r²SCAN predicts that HfPdAl in No. 38 has a volume of the unit cell (24 atoms) of 404.2 Å³.